Formula & Symmetry & Theory & Calculated target G0W0 bandgap for the scissors-shifted spectrum [eV] & Calculated G₀W₀ quasiparticle band gap [eV] \\
\hline
Zn3Te2Se & Cc & G₀W₀@r2SCAN & 2.47 & 2.47 \\